Task: estimate the rVV10 result for KBiSeTe (#160).
Answer: cell volume (hexagonal axes, 12 atoms) 413.4 Å³

Q: What does r2SCAN+SOC give for Sc2In2S (R-3m)?
A: The conventional cell volume (hexagonal axes) is 338.7 Å³ and the number of atoms in the cell is 15.

Q: What does r2SCAN+U+rVV10 give for CuCo₃Si₄O₁₀Cl₃ (#8)?
A: The volume of the conventional unit cell is 562.4 Å³ and the number of atoms in the cell is 42.

Q: What does DFT-HSE06 give for MgMn₂Pt₉ (#123) (remark: doubtful)?
A: The volume of the conventional unit cell is 180.4 Å³, the number of formula units Z is 1 and the volume per atom is 15.03 Å³.

Task: estimate the DFT-r2SCAN result for RhIrPt₆ (#12).
Answer: unit cell volume (Z = 2) 239.8 Å³

Q: What does DFT-r2SCAN give for Hf2AuC (Cmcm)?
A: The cell volume (Z = 4) is 256.6 Å³ and the volume per atom is 16.04 Å³.

Task: estimate the DFT-r2SCAN result for LiZr₈CoPd₈Pb₈ (#111).
Answer: unit cell volume 545.2 Å³, number of atoms in the cell 26 and volume per atom 20.97 Å³

Task: estimate the DFT-r2SCAN result for ZnNiF₆ (#148).
Answer: cell volume (hexagonal axes) 265.2 Å³ and number of formula units Z 3